Computed values

crystal; symmetry; system; method; remark; result
ordered Cd0.25Zn0.75S0.75Te0.25; No. 8; -; PET-OMAD-S (machine-learned potential); -; lowest zone-centre optic mode frequency (negative when imaginary) 35.29 cm^-1
MgHg2Te3; Cmc21; -; CAM-B3LYP; -; lowest zone-centre optic mode frequency (negative when imaginary) 26.41 cm^-1
ordered YP0.25Sb0.75; No. 65; -; MACE-MPA-0 (machine-learned potential); -; lowest zone-centre optic mode frequency (negative when imaginary) 66.30 cm^-1
TeAsCl; P63mc; -; HSE06+D3; -; lowest zone-centre optic mode frequency (negative when imaginary) 19.93 cm^-1
Rb4HCl2Br; No. 10; uniaxial ε_[100] = +1%, ε_⊥ = 0; HSE; -; lowest zone-centre optic mode frequency (negative when imaginary) 34.96 cm^-1
tetragonal YC2; No. 139; +2% biaxial strain parallel to (001), zero out-of-plane strain; PET-OMat-S (machine-learned potential); -; lowest zone-centre optic mode frequency (negative when imaginary) 285.1 cm^-1
InAu2Sb; No. 6; -1.5% [010] uniaxial strain; MACE-MPA-0 (machine-learned potential); -; lowest zone-centre optic mode frequency (negative when imaginary) 31.88 cm^-1
ordered In0.25Al0.75P0.5Sb0.5; No. 160; -; PBEsol+D3(BJ)+SOC; -; lowest zone-centre optic mode frequency (negative when imaginary) 37.26 cm^-1
SrAg5; No. 216; under 1.5 GPa; HSE; -; lowest zone-centre optic mode frequency (negative when imaginary) 53.31 cm^-1
LuAl; Pm-3m; -1.6% uniaxial strain along [001]; GGA-PBEsol; -; lowest zone-centre optic mode frequency (negative when imaginary) 244.1 cm^-1
YMnF6; No. 225; -; r²SCAN; doubtful: the run may have ended in a false, metastable or unconverged electronic or spin state; lowest zone-centre optic mode frequency (negative when imaginary) -1366 cm^-1
InGa5P3Sb3; No. 156; under 1 GPa; PET-MAD-S 1.6+D3(BJ) (machine-learned potential); -; lowest zone-centre optic mode frequency (negative when imaginary) 26.57 cm^-1
L12 Pt3Al; -; -2.25% [111] uniaxial strain; HSE; -; lowest zone-centre optic mode frequency (negative when imaginary) 100.3 cm^-1
ordered PdTeI0.5Br1.5; No. 6; -; rev-vdW-DF2; -; lowest zone-centre optic mode frequency (negative when imaginary) 21.88 cm^-1
TaPt; No. 63; (010)-plane biaxial strain: -3%; PET-OMAD-S (machine-learned potential); -; lowest zone-centre optic mode frequency (negative when imaginary) 89.15 cm^-1
NaSe; No. 64; -; r²SCAN; doubtful: it relaxed to a cell whose proportions differ from the given one's by over 8%; "lowest zone-centre optic mode frequency (negative when imaginary) 42.93 cm^-1; average electronic part of the relative permittivity 4.896; n_∞ (orientational average) 2.213"